Ba2Te2S5 in P-1, #2; r2SCAN+rVV10; mean Ba Bader volume 27.1 Å3; mean Te Bader volume 30.9 Å3; mean S Bader volume 31.0 Å3